Simulation summary

LaIrGe in Pnma was studied in r2SCAN meta-GGA, where its lightness in the CIE L*a*b* color space equals 73, its a* equals 1, its CIE 1976 b* coordinate equals 0.00 and its colour coordinate C* (CIELAB) equals 1. monoclinic Mg4Pd2Ga5 in P2/m, #10 was studied in r2SCAN meta-GGA, where its lightness in the CIE L*a*b* color space equals 90, its a* equals 1, its CIE 1976 b* coordinate equals 0.00 and its colour coordinate C* (CIELAB) equals 1. orthorhombic RbHg2BSe4 in I222, #23 was studied in r2SCAN+rVV10, where its mean Bader charge on rubidium atoms equals 0.81 e, its mean Bader charge on mercury atoms equals 0.37 e, its mean Bader charge on boron atoms equals 0.84 e and its mean Bader charge on selenium atoms equals -0.59 e. A neutral In-on-As antisite in In3As2Sb in P-3m1 (24-atom cell) was studied in DFT (PBEsol), where its electronic DOS in a window of about ±0.4 eV centered on the Fermi energy equals 0.470 states/eV per atom.